Simulation summary

Calculations on HfOS (P2_13, No. 198) (wavelength: 193) with HSE yield a n(193 nm, HSE06) of 3.01 and a HSE06 birefringence at 193 nm of 0.000.